Compound  Symmetry  Case  Theory  Average transverse strain [%]
MgInSnSb  P4mm  ε_[001] = -0.75%, uniaxial  DFT (r2SCAN)  0.248